Simulation summary

intermetallic MgWRu2(221) [Fm-3m] by r2SCAN -> E_surf 2.86 J m⁻²
intermetallic K4ZnBi2(10-17) [R-3m] by r2SCAN+rVV10 -> E_surf 0.27 J m⁻²
silver palladium oxide (Ag2PdO3) [Cm], (13-1) surface by r2SCAN (remark: may be polar) -> E_surf 0.81 J m⁻²
intermetallic Ho2Mg3Ni2(111) [Cmmm], nonmagnetic calculation by r2SCAN -> E_surf 1.03 J m⁻²
CeZn3 [Pnma], (101) surface, ending in Zn over Ce by r2SCAN -> E_surf 1.12 J m⁻²
intermetallic CaMg3(10-11) [P63/mmc], 15.7 Å thin film by PET-OMAD-S (machine-learned potential) -> E_surf 0.66 J m⁻²
Ca2Y6SbSe7 [P63/mmc], (10-11) surface by r2SCAN -> E_surf 0.95 J m⁻²
intermetallic Ti2MoAu(110) [Fm-3m], 11.1 Å thin film by EAM (force field) -> E_surf 1.33 J m⁻²
intermetallic V8Co(11-23) [R-3] by r2SCAN -> E_surf 2.80 J m⁻²
titanium iron antimonide (Ti5FeSb6) [P-3m1], (01-13) surface by r2SCAN -> E_surf 1.12 J m⁻²
vanadium boride (VB3) [R-3m], (10-14) surface, B-terminated, with V, B and B beneath by r2SCAN -> E_surf 2.81 J m⁻²
intermetallic LaPd2Au(001) [Pmma], 6.8 Å thin film by vdW-DF (remark: doubtful: it includes the strain energy of another functional's geometry) -> E_surf 1.07 J m⁻²